First-principles data

Ga4Bi3As (P-43m) | r²SCAN+rVV10 | absorption of a small sphere in water (400 to 700 nm): 9.1 μm²/μm³ | absorption of a small sphere in water (700 to 1350 nm): 4.3 μm²/μm³
PSSb (No. 1) | r²SCAN+rVV10 and r²SCAN (remark: signs depend on the cell's orientation) | piezoelectric strain coefficient (d21): -0.3 pC/N | piezoelectric strain coefficient (d22): -6.8 pC/N | piezoelectric strain coefficient (d23): 2.9 pC/N | piezoelectric strain coefficient (d24): 6.3 pC/N | piezoelectric strain coefficient (d25): 8.2 pC/N | piezoelectric strain coefficient (d26): 10.4 pC/N
CdGeKP2 (No. 2) | r²SCAN+rVV10 shifted to the HSE06 gap | calculated onset above band gap: 0.40 eV | onset of direct absorption at 10 per μm: 2.46 eV | direct absorption at 589 nm: 1.0 per μm | efficiency of an ideal solar cell 0.5 μm thick by direct absorption: 18.2 %
Ni3O24P6Sn2V (No. 146) | r²SCAN+U | energy above hull: 107 meV/atom | density: 3.97 g/cm³ | formation energy with spin-orbit coupling: -2.125 eV/atom
In4K (No. 139) | DFT-r2SCAN | plasma frequency: 4.56 eV | rms Fermi velocity: 9.78 ×10⁵ m/s | resistivity times mean free path: 24.2 ×10⁻¹⁶ Ω m² | lowest plasma frequency: 2.77 eV | highest plasma frequency: 5.24 eV | resistivity times mean free path along best axis: 18.7 ×10⁻¹⁶ Ω m²
Ca6NbO8 (No. 225) | PBEsol+DMFT at 600 K, paramagnetic | instantaneous local moment by DMFT: 1.476 μB | lasting local moment by DMFT: 0.87 μB | paramagnet's gap by DMFT: 0.5 eV
AsCuOTh (No. 129) | DFT-r2SCAN | interband ε2 (0.5 eV): 5.4 | interband ε2 (0.75 eV): 4.2 | interband ε2 (1 eV): 3.3 | interband ε2 (1.25 eV): 2.8 | interband ε2 (1.5 eV): 2.5 | interband ε2 (2 eV): 11
BiLaO7Ru2 (No. 74) | DFT-r2SCAN | field gradient Vzz (La): -18.0 ×10²¹ V/m² | field gradient's asymmetry (La): 0.42 | quadrupole coupling size (La): 89.6 MHz | highest NQR line (La): 18.8 MHz | field gradient Vzz (Bi): -11.9 ×10²¹ V/m² | field gradient's asymmetry (Bi): 0.20